First-principles data

monoclinic Cu<sub>3</sub>SrBa<sub>2</sub>O<sub>6</sub> [C2/m] | DFT (r2SCAN) | unit cell volume: 346.9 Å³ | number of atoms in the cell: 24
monoclinic AuK<sub>5</sub>I<sub>4</sub> [C2/m] | PET-OMAD-S (machine-learned potential) | unit cell volume: 833.7 Å³ | number of formula units Z: 2
Ga4Ge2NiTb2 [I4/mmm, #139] | DFT (r2SCAN) | unit cell volume: 334.1 Å³ | number of formula units Z: 2
orthorhombic Al<sub>3</sub>Tb<sub>2</sub>Ge<sub>4</sub> [Cmce] | DFT (r2SCAN) | unit cell volume (36 atoms): 691.2 Å³ | volume per atom: 19.20 Å³
TiTaAu [P4/nmm] | HISS+SOC | unit cell volume (Z = 2): 102.4 Å³
trigonal Zn<sub>2</sub>SeTe [P3m1] | Stillinger-Weber (force field) | unit cell volume: 102.5 Å³ | number of formula units Z: 1
hexagonal CoSc<sub>6</sub>Se<sub>2</sub> [P-62m] | DFT (r2SCAN) | unit cell volume (Z = 1): 176.5 Å³
tetragonal ScTe [P4/nmm] | DFT (PBEsol) | unit cell volume (4 atoms): 96.73 Å³